r2SCAN predicts that Ca1 Co2 Ga2 (I4/mmm) has a ρλ product along the least favorable axis of 223 ×10⁻¹⁶ Ω m².
r2SCAN predicts that Cd1 Ge2 Tm2 (P4/mbm) has a ρλ product along the least favorable axis of 37.6 ×10⁻¹⁶ Ω m².
r2SCAN predicts that AgAu5Al2 (Immm) has a ρλ product along the least favorable axis of 12.2 ×10⁻¹⁶ Ω m².
r2SCAN gives As1 Fe4 Ni15 (P4/mmm) a ρλ product along the least favorable axis of 21.1 ×10⁻¹⁶ Ω m² and a transport spin polarization of 73 %.
r2SCAN predicts that Al1 Mn2 Pt9 (P4/mmm) has a ρλ product along the least favorable axis of 11.4 ×10⁻¹⁶ Ω m² and a transport spin polarization of 11 %.
r2SCAN predicts that In1 Pt3 (P63/mmc) has a ρλ product along the least favorable axis of 16.2 ×10⁻¹⁶ Ω m².
r2SCAN gives Ga2 Hf1 Pd3 (P-3m1) a ρλ product along the least favorable axis of 26.0 ×10⁻¹⁶ Ω m².
r2SCAN predicts that Li1 Na2 O6 Pt2 (C2/m) has a ρλ product along the least favorable axis of 172 ×10⁻¹⁶ Ω m² and a transport spin polarization of -84 %.
r2SCAN predicts that Rh2 Sc2 Zn1 (C2/c) has a ρλ product along the least favorable axis of 24.8 ×10⁻¹⁶ Ω m².
r2SCAN predicts that Al2 La1 Pd3 (Cmcm) has a ρλ product along the least favorable axis of 24.8 ×10⁻¹⁶ Ω m².
r2SCAN predicts that As3 Ca2 Rh7 Sc1 (I-4m2) has a ρλ product along the least favorable axis of 23.6 ×10⁻¹⁶ Ω m².
r2SCAN gives Au3 Ga2 Pd4 (C2/m) a ρλ product along the least favorable axis of 25.0 ×10⁻¹⁶ Ω m².